First-principles data

BeF<sub>3</sub>Rb [P2<sub>1</sub>2<sub>1</sub>2<sub>1</sub>] / DFT-r2SCAN / specific heat at constant volume at 298 K 0.638 J/g·K
B2 iron monosilicide, electrons in the conduction band / r²SCAN with spin–orbit coupling (remark: The undoped crystal's own electrons and holes change the coefficient by 10 μV/K or more up to 10²¹ per cm³ at 300 K, up to 10²¹ at 600 K and up to 10²¹ at 900 K, and the second set's often at heavier doping and lower temperature too. Those values, of which some even have their sign reversed, hang on the overlap, and on giving electrons and holes the same relaxation time) / peak relaxation-time-normalized power factor at room temperature 3.3 ×10¹⁰ W/(m K² s) / peak relaxation-time-normalized power factor at 600 K 0.61 ×10¹⁰ W/(m K² s)
CdN<sub>2</sub>Si [Pna2<sub>1</sub>] / r²SCAN+rVV10 / bulk modulus B<sub>0</sub> 194 GPa
Au<sub>5</sub>Li<sub>3</sub> [Cmmm] / DFT-r2SCAN / ΔE<sub>f</sub> -0.46 eV/atom
Fr2SnI4, (100) film, about 9 Å thick (on the ordered crystal's own axes), with Br for the outermost I / DFT-PBEsol / mean nearest-neighbour distance 3.253 Å / out-of-plane distance between the outermost atoms 5.911 Å / nearest-neighbor distance between a substituted site and the rest of the film 2.935 Å
palladous bromide (PdBr<sub>2</sub>) [C2/c], electrons in the conduction band / r²SCAN with spin–orbit coupling (remark: The undoped crystal's own electrons and holes change the coefficient by 10 μV/K or more up to 10¹⁹ per cm³ at 900 K, and the second set's often at heavier doping and lower temperature too. Those values hang on the gap, and on giving electrons and holes the same relaxation time. r2SCAN usually makes a gap too narrow. HSE06 gives these bands a gap of 1.84 eV) / 900 K Seebeck coefficient when doped to 1e+18 carriers per cubic centimeter -388 μV/K / 900 K Seebeck coefficient when doped to 1e+19 carriers per cubic centimeter -472 μV/K / 900 K Seebeck coefficient when doped to 1e+20 carriers per cubic centimeter -320 μV/K / 900 K Seebeck coefficient when doped to 1e+21 carriers per cubic centimeter -148 μV/K
ordered Hf<sub>1.5</sub>Zr<sub>0.5</sub>Rh [P4mm] / DFT-r2SCAN / N(E<sub>F</sub>) 0.69 per eV per atom
TiNiGe [Pnma] / DFT-PBEsol / volume per atom 13.5 A^3/atom
Y3Os4Ge13 [Pm-3n] / DFT-r2SCAN / volume per atom 18.4 A^3/atom
CaCoRhSi<sub>2</sub> [I-4m2] / DFT-r2SCAN / magnetic moment 0.00 μ_B/atom
C<sub>10</sub>H<sub>13</sub>NO<sub>2</sub>S [P-1] / r²SCAN+rVV10 / ΔE<sub>f</sub> -0.17 eV/atom
IrLa<sub>2</sub>LiO<sub>6</sub> [P2<sub>1</sub>/c] / DFT-r2SCAN / electron effective mass at 14° from the c axis 3.1 m_0 / CB effective mass m<sub>e</sub>* at 14° from the a* direction 6.5 m_0 / electron effective mass along b 17 m_0